Compound & Space group & Case & Functional & Frequency ω at which the normalized cumulative κ$_{L}$ reaches 50% [cm⁻¹] & Frequency ω at which the normalized cumulative κ$_{L}$ reaches 90% [cm⁻¹] \\
\hline
Ba6 F26 Mg7 & Immm, #71 & at 300 K & r2SCAN & 67 & 344 \\
Ge2 In1 Na1 O6 & C2/c, #15 & at 600 K & r2SCAN & 54 & 227 \\
Al1 Bi2 Ni1 O6 & R3, #146 & at 300 K & r2SCAN+U & 48 & 112 \\
B2 Bi1 F1 O4 & P3$_{2}$, #145 & at 300 K & r2SCAN & 43 & 344 \\
ordered Mg$_{0.75}$Cd$_{0.25}$O & Cmmm, #65 & at 600 K & r2SCAN & 96 & 370 \\
Ca4 N4 Si1 & P2$_{1}$/c, #14 & at 600 K & r2SCAN & 64 & 242 \\
Bi1 Ni2 O6 Y1 & R3, #146 & at 300 K & r2SCAN+U & 56 & 110 \\
HgAl2S4 & I-4 & at 600 K & r2SCAN & 32 & 151 \\
O8 Si2 V3 & Pc, #7 & at 600 K & r2SCAN+U & 89 & 215 \\
In2 Se2 Te2 Zn1 & C2, #5 & at 300 K & r2SCAN+rVV10 & 31 & 61 \\
Be1 Cd2 O3 & Cmc2$_{1}$, #36 & at 300 K & r2SCAN & 47 & 140 \\
Mo1 O2 Te1 & P$\bar{1}$, #2 & at 600 K & r2SCAN+U & 78 & 222 \\
Cu2BeSnTe4 & I-4 & at 300 K & r2SCAN+rVV10 & 35 & 72 \\
Ge1 Hg2 O4 & Fddd, #70 & at 300 K & r2SCAN+rVV10 & 39 & 120 \\
La1 Li1 O4 Ti1 & P4/nmm, #129 & at 600 K & r2SCAN & 90 & 394 \\
Ba2Cu2AlF12 & P-1 & at 300 K & r2SCAN & 44 & 181 \\
Ba1 Co2 O7 Si2 & C2/c, #15 & at 300 K & r2SCAN+U & 39 & 131 \\
Ca2CrSbO6 & P21/m & at 300 K & r2SCAN+U & 84 & 229 \\
m-ZrO$_{2}$ & - & at 600 K & r2SCAN & 104 & 369 \\
ScWMoO6 & P-31c & at 300 K & r2SCAN+U & 59 & 154 \\
ordered CaSe$_{0.5}$S$_{0.5}$ & R$\bar{3}$m, #166 & at 300 K & r2SCAN & 87 & 172 \\
K1 Na1 Nb1 O5 Pr1 & P4/nmm, #129 & at 300 K & r2SCAN & 51 & 296 \\
O6 Re1 Sr2 Zn1 & I4/m, #87 & at 300 K & r2SCAN & 80 & 458 \\
Ca2 Ni1 O6 Pt1 & P2$_{1}$/c, #14 & at 600 K & r2SCAN+U & 65 & 199 \\
O14 P5 Y1 & C2/c, #15 & at 600 K & r2SCAN & 43 & 357 \\
Ba3 Fe1 O6 Rh1 & R$\bar{3}$c, #167 & at 600 K & r2SCAN+U & 58 & 230 \\
K1 O8 S2 V1 & R$\bar{3}$, #148 & at 600 K & r2SCAN+U & 81 & 399 \\
La3InO6 & Cmc21 & at 300 K & r2SCAN & 47 & 127 \\
Al1 S3 Si1 & P$\bar{3}$1m, #162 & at 300 K & r2SCAN+rVV10 & 82 & 163 \\
Mg1 P1 Rb1 & P4/nmm, #129 & at 300 K & r2SCAN+rVV10 & 49 & 219 \\
ErFeO$_{3}$ orthoferrite & - & at 300 K & r2SCAN+U & 59 & 243 \\
Ba2 Ga1 S5 Sc1 & Cmc2$_{1}$, #36 & at 300 K & r2SCAN+rVV10 & 42 & 126 \\